1. Li3NpS4 (space group Fmmm): HISS (remark: another spin order may be lower) total spin moment per formula unit 2.0 μB
2. sodium magnesium antimonide (NaMgSb) (space group P4/nmm): r2SCAN+rVV10 magnetic moment per formula unit 0.00 μB
3. intermetallic CaHf2Pd2 (space group I4/mmm): r2SCAN total spin moment 0.00 μB per formula unit
4. KSrBe2(BO3)2F (space group P63/m): r2SCAN net magnetic moment 0.00 μB/formula unit
5. intermetallic V3FePt12 (space group P4/mmm): r2SCAN total magnetic moment 9.05 μB per formula unit
6. Cu28SiO4 (space group P-43m): r2SCAN total spin moment 0.00 μB per formula unit
7. manganese scandium oxide (Mn2ScO6) (space group P42/mnm): r2SCAN total spin moment per formula unit 1.00 μB
8. sodium silver tin selenide (NaAgSnSe2) (space group P4/nmm): HSEsol magnetic moment per formula unit 0.00 μB
9. scandium indium chromium chloride (ScInCrCl6) (space group C2): r2SCAN+U+rVV10 net moment m per formula unit 4.00 μB
10. Ti2Co3Si2 (space group R3m): r2SCAN total spin moment 1.00 μB per formula unit
11. Sr2NiO2F2 (space group I4/mmm): HSE06 total magnetic moment 0.00 μB/formula unit
12. theta-Fe3C: PBE net moment 5.65 μB/formula unit
13. intermetallic Co2In2Cu (space group R3m): vdW-DF2 (remark: another spin order may be lower) net magnetic moment 1.72 μB per formula unit
14. KSbS2 (space group C2/c): r2SCAN magnetic moment per formula unit 0.00 μB
15. scandium molybdenum oxide (Sc3MoO6) (space group Ia-3): r2SCAN+U net moment per formula unit 0.00 μB
16. VSeO5 (space group Pnma): HSEsol (remark: another spin order may be lower) total magnetic moment 1.00 μB/formula unit
17. lead technetium fluoride (Pb2TcF8) (space group C2/m): r2SCAN net magnetic moment 0.00 μB per formula unit
18. Li5Cu3Re8O32 (space group P3): HSE06 magnetic moment 0.00 μB per formula unit
19. tantalum titanium carbide (TaTi5C4) (space group P3m1): MS-PBEl (remark: another spin order may be lower) net moment per formula unit 0.86 μB
20. Mg6CrO8 (space group Fm-3m): r2SCAN+U total spin moment 2.00 μB/formula unit
21. Mo2V2STe7 (space group P3m1): v2-sregTM (remark: another spin order may be lower) magnetic moment 1.97 μB per formula unit
22. NaCrSe2 (space group P-3m1): MGGAC (remark: another spin order may be lower) magnetic moment per formula unit 3.00 μB
23. intermetallic Pt2CoNi (space group P2/m): PBE (remark: another spin order may be lower) net magnetic moment 3.17 μB/formula unit
24. barium strontium tin oxide (Ba3SrSn2O8) (space group Amm2): r2SCAN net moment per formula unit 0.00 μB
25. SrCoNi4 (space group P-6m2): OFR2 (remark: another spin order may be lower) total magnetic moment 3.61 μB per formula unit
26. intermetallic TaPd2Cu (space group Pmmn): r2SCAN magnetic moment 0.00 μB per formula unit
27. SbBr4 (space group P-43m): r2SCAN+rVV10 total magnetic moment 0.00 μB per formula unit
28. yttrium rhodium zirconium nitride (Y7RhZr8N16) (space group P-1): PBEsol magnetic moment 0.00 μB/formula unit
29. Ca2OTe (space group P4/nmm): r2SCAN+rVV10 magnetic moment 0.00 μB/formula unit
30. LiScTiRuO6 (space group P21): N12 (remark: another spin order may be lower) total spin moment 2.00 μB/formula unit
31. zinc platinum uranium oxide (ZnPtUO6) (space group P312): HSE06 magnetic moment per formula unit 0.00 μB
32. gold tantalum telluride (Au3TaTe4) (space group P-43m): r2SCAN+rVV10 net magnetic moment 0.00 μB/formula unit